DFT results

Crystal	Space group	Method	Energy above hull [meV/atom]	Cohesive energy [eV/atom]	Density [g/cm³]
C10H7NO2	P-1	r2SCAN+rVV10	269	5.32	1.51